According to HSE06, monoclinic CaMnBr4Cl2 (C2) (remark: another spin order may be lower) has a total magnetic moment of 3.00 μB per formula unit.
According to r²SCAN+U, triclinic TlNiF6 (P-1) has a magnetic moment of 1.00 μB per formula unit.
According to r2SCAN, orthorhombic Ba4ZrSnO8 (Cmmm) has a total spin moment per formula unit of 0.00 μB.
According to r²SCAN+rVV10, triclinic YZr4O9 (P1) (remark: the magnetic order is undecided) has a total spin moment of 1.00 μB per formula unit.
At the r2SCAN level, orthorhombic La3Y3Au4 (Amm2) shows a magnetic moment per formula unit of 0.45 μB.
At the r²SCAN+rVV10 level, rhombohedral In3O4 (R-3m) shows a net magnetic moment of 0.00 μB per formula unit.
At the PBEsol level, tetragonal Hf3Cr2C2N3 (I4mm) (remark: another spin order may be lower) shows a net magnetic moment of 4.85 μB per formula unit.
According to r²SCAN+rVV10, cubic Eu3SbBr3 (Pm-3m) has a magnetic moment of 21.0 μB/formula unit.
According to r2SCAN, monoclinic Sc8CoZn2 (C2/m) has a total spin moment of 0.00 μB/formula unit.
At the r2SCAN level, triclinic KTl3Cr2V2Cl10F2 (P1) (remark: the magnetic order is undecided) shows a total spin moment of 0.00 μB per formula unit.
According to PBEsol, TiNi3Al4 (I4/mmm) (remark: another spin order may be lower) has a total spin moment of 1.05 μB/formula unit.
At the r2SCAN level, tetragonal FeRhIr2 (I4/mmm) shows a magnetic moment of 3.49 μB/formula unit.
According to revPBE, orthorhombic Na2MnCl4 (Pbam) (remark: other calculations of this phase find no net moment) has a total magnetic moment of 5.00 μB per formula unit.
At the r2SCAN level, tetragonal EuIr2Ge2 (I4/mmm) (remark: the magnetic order is undecided) shows a net moment per formula unit of 6.91 μB.
According to r²SCAN+rVV10, monoclinic SrPdH4 (C2/c) has a total spin moment of 0.00 μB per formula unit.
According to r²SCAN+rVV10, monoclinic Pr3AsS5Cl2 (Cc) (remark: 4f moments left out) has a net magnetic moment of 0.00 μB per formula unit.
At the r²SCAN+U level, Ca2Fe2O5 (Pnma) shows a magnetic moment per formula unit of 0.00 μB.
According to r²SCAN+rVV10, Ga3SbAs2 (P42/mmc) has a total magnetic moment per formula unit of 0.00 μB.
At the r²SCAN+U level, Ni2FeO2(BO3) (Pbam) shows a net magnetic moment of 3.00 μB per formula unit.
According to r2SCAN, BaHfSnTe5 (Pmc21) has a magnetic moment of 0.00 μB per formula unit.
At the PBEsol level, hexagonal AgRu (P-6m2) shows a net moment of 0.17 μB/formula unit.
According to r2SCAN, tetragonal Hf3Nb4Ag (P4/mmm) has a net magnetic moment of 0.00 μB per formula unit.
According to r2SCAN, monoclinic NbGe5 (P2/c) has a total magnetic moment of 0.00 μB/formula unit.
At the PBE level, cubic TiCo (Pm-3m) (remark: not the ground state; doubtful) shows a magnetic moment of 0.87 μB per formula unit.